Computed values

Q: What does DFT (r2SCAN) give for cubic dimolybdenum phosphide (Mo$_2$P) in Fm-3m, No. 225?
A: The density is 7.91 g/cm^3, the cohesion energy is 4.83 eV/atom and the DOS at the Fermi level is 1.23 per eV per atom.

Q: What does r²SCAN+rVV10 give for germanium-phosphorus-tellurium glass (6 at.% Ge, 11 at.% P and 83 at.% Te) (remark: a learned potential made the glass)?
A: The density is 5.459 g/cm^3, the elastic modulus (E) is 20.563 GPa, the average atomic coordination is 2.396, the bond length (mean) is 2.724 Å and the ΔE$_{form}$ is 0.126 eV/atom.